Computed values

compound	symmetry	theory	result
Mg2ZnO3 (magnesium zinc oxide)	P-3m1	rMS-RPBEl	cell volume V 58.87 Å³; number of atoms in the cell 6
Mg3CuNi2In3 intermetallic	P-62m	hybrid DFT (HSE06)	unit cell volume 154.1 Å³; number of formula units Z 1